Computed values

PdPtIn₂ (space group #225) / DFT-PBEsol / volume of the unit cell (Z = 4): 276.2 Å³